DFT results

[DFT-r2SCAN] MgNb4FeGa18 (Cmmm): maximum local magnetic moment = 2.91 μ_B, saturation magnetic polarisation Js = 0.09 T, absolute spin polarisation at the Fermi level = 3 %, ferromagnetic stabilization energy relative to the lowest competing magnetic order = 5 meV per magnetic atom
[r2SCAN+U] Co2FeSbO6 (R3): maximum local magnetic moment = 3.95 μ_B, saturation magnetic polarisation Js = 0.54 T, ferromagnetic stabilization energy relative to the lowest competing magnetic order = -43 meV per magnetic atom
[r2SCAN+U] triclinic Fe₅(PO₄)₄ (No. 2) (remark: the magnetic order is undecided): maximum local magnetic moment = 3.92 μ_B, saturation magnetic polarisation Js = 0.08 T, ferromagnetic stabilization energy relative to the lowest competing magnetic order = -36 meV per magnetic atom
[r2SCAN+U] Lu16Cu15NbO48 (P-1) (remark: the magnetic order is undecided): maximum local magnetic moment = 0.62 μ_B, saturation magnetic polarisation Js = 0.03 T, ferromagnetic stabilization energy relative to the lowest competing magnetic order = 0.0 meV per magnetic atom
[DFT-r2SCAN] Ca2FeIrO6 (P21/c): maximum local magnetic moment = 3.74 μ_B, saturation magnetic polarisation Js = 0.00 T, ferromagnetic stabilization energy relative to the lowest competing magnetic order = -25 meV per magnetic atom
[DFT-r2SCAN] trigonal Ba₅V₅O₁₄ (No. 164): maximum local magnetic moment = 1.66 μ_B, saturation magnetic polarisation Js = 0.03 T, ferromagnetic stabilization energy relative to the lowest competing magnetic order = -4 meV per magnetic atom
[r2SCAN+rVV10] monoclinic ScVAsSe₂ (No. 13): maximum local magnetic moment = 2.10 μ_B, saturation magnetic polarisation Js = 0.00 T, ferromagnetic stabilization energy relative to the lowest competing magnetic order = -72 meV per magnetic atom
[DFT-r2SCAN] trigonal Cr₃Mo₈N₁₂ (No. 162): maximum local magnetic moment = 1.88 μ_B, saturation magnetic polarisation Js = 0.00 T, absolute spin polarisation at the Fermi level = 0.00 %, ferromagnetic stabilization energy relative to the lowest competing magnetic order = -5 meV per magnetic atom
[DFT-r2SCAN] tetragonal La₂Co₃CuGe₄ (No. 115): maximum local magnetic moment = 1.64 μ_B, saturation magnetic polarisation Js = 0.00 T, absolute spin polarisation at the Fermi level = 0.00 %, ferromagnetic stabilization energy relative to the lowest competing magnetic order = -5 meV per magnetic atom
[r2SCAN+rVV10] cubic Fe₂TaSi (No. 225): maximum local magnetic moment = 1.31 μ_B, saturation magnetic polarisation Js = 0.00 T, absolute spin polarisation at the Fermi level = 0.00 %, ferromagnetic stabilization energy relative to the lowest competing magnetic order = -88 meV per magnetic atom
[r2SCAN+U] tetragonal potassium ozonide (No. 140): maximum local magnetic moment = 0.30 μ_B, saturation magnetic polarisation Js = 0.00 T, ferromagnetic stabilization energy relative to the lowest competing magnetic order = -2 meV per magnetic atom
[r2SCAN+U+rVV10] AuCrF7 (P21): maximum local magnetic moment = 1.57 μ_B, saturation magnetic polarisation Js = 0.00 T, ferromagnetic stabilization energy relative to the lowest competing magnetic order = -8 meV per magnetic atom
[DFT-r2SCAN] Co5GaB2 (I4/mcm) (remark: the magnetic order is undecided): maximum local magnetic moment = 1.12 μ_B, saturation magnetic polarisation Js = 0.78 T, absolute spin polarisation at the Fermi level = 15 %, ferromagnetic stabilization energy relative to the lowest competing magnetic order = 0.0 meV per magnetic atom
[DFT-r2SCAN] triclinic La₁₇GdO₂₄Cl₆ (No. 1) (remark: the magnetic order is undecided): maximum local magnetic moment = 6.82 μ_B, saturation magnetic polarisation Js = 0.08 T, ferromagnetic stabilization energy relative to the lowest competing magnetic order = 0.0 meV per magnetic atom
[DFT-r2SCAN] VWSn2 (P2/c): maximum local magnetic moment = 1.51 μ_B, saturation magnetic polarisation Js = 0.00 T, absolute spin polarisation at the Fermi level = 0.00 %
[DFT-r2SCAN] rhombohedral Bi₆IrO₁₂ (No. 148): maximum local magnetic moment = 1.02 μ_B, saturation magnetic polarisation Js = 0.00 T, ferromagnetic stabilization energy relative to the lowest competing magnetic order = -82 meV per magnetic atom
[r2SCAN+rVV10] orthorhombic Ce₂Co₃P₂N₂ (No. 63) (remark: the magnetic order is undecided): maximum local magnetic moment = 1.65 μ_B, saturation magnetic polarisation Js = 0.06 T, absolute spin polarisation at the Fermi level = 4 %, ferromagnetic stabilization energy relative to the lowest competing magnetic order = -2 meV per magnetic atom
[r2SCAN+U] monoclinic Bi₂MnTiO₆ (No. 6): maximum local magnetic moment = 3.99 μ_B, saturation magnetic polarisation Js = 0.00 T, ferromagnetic stabilization energy relative to the lowest competing magnetic order = -11 meV per magnetic atom
[DFT-r2SCAN] orthorhombic Mn₂CoAl₂B₂ (No. 65): maximum local magnetic moment = 2.33 μ_B, saturation magnetic polarisation Js = 0.00 T, absolute spin polarisation at the Fermi level = 0.00 %, ferromagnetic stabilization energy relative to the lowest competing magnetic order = -56 meV per magnetic atom
[DFT-r2SCAN] tetragonal Rh₂VGe (No. 139) (remark: the magnetic order is undecided): maximum local magnetic moment = 1.24 μ_B, saturation magnetic polarisation Js = 0.30 T, absolute spin polarisation at the Fermi level = 58 %, ferromagnetic stabilization energy relative to the lowest competing magnetic order = 1 meV per magnetic atom
[r2SCAN+U] monoclinic Pt₂VO₆ (No. 12) (remark: the magnetic order is undecided): maximum local magnetic moment = 0.84 μ_B, saturation magnetic polarisation Js = 0.04 T, ferromagnetic stabilization energy relative to the lowest competing magnetic order = -12 meV per magnetic atom
[DFT-r2SCAN] Hf4CrGa3N (P-31m): maximum local magnetic moment = 2.74 μ_B, saturation magnetic polarisation Js = 0.00 T, absolute spin polarisation at the Fermi level = 0.00 %, ferromagnetic stabilization energy relative to the lowest competing magnetic order = -15 meV per magnetic atom
[r2SCAN+U] scheelite-type sodium cerium molybdate (No. 82) (remark: the magnetic order is undecided): maximum local magnetic moment = 0.94 μ_B, saturation magnetic polarisation Js = 0.07 T, ferromagnetic stabilization energy relative to the lowest competing magnetic order = 0.0 meV per magnetic atom
[DFT-r2SCAN] rhombohedral LiVF₃ (No. 161) (remark: the magnetic order is undecided): maximum local magnetic moment = 2.27 μ_B, saturation magnetic polarisation Js = 0.65 T, ferromagnetic stabilization energy relative to the lowest competing magnetic order = 1 meV per magnetic atom